Simulation summary

At the r2SCAN level, Ba2LaPtO6 (Fm-3m) shows a magnitude of the Pt spin magnetic moment with spin-orbit coupling of 0.18 μ_B and a net μ<sub>spin</sub> (SOC) of 0.49 μB per formula unit.